DFT results

- K₂CaTe₂ (#72): PET-OMAD-S+D3(BJ) (machine-learned potential) unit cell volume 776.3 Å³, number of atoms in the cell 20
- AuSbSe₂ (#166): r²SCAN+rVV10 cell volume V (hexagonal axes, Z = 3) 356.2 Å³, volume per atom 29.68 Å³
- MgIn₂GeO₆ (#148): hybrid DFT (HSE06) unit cell volume (hexagonal axes, Z = 3) 327.8 Å³, volume per atom 10.93 Å³
- YIr₂GeP (#107): AM05 unit-cell volume 162.4 Å³, number of formula units Z 2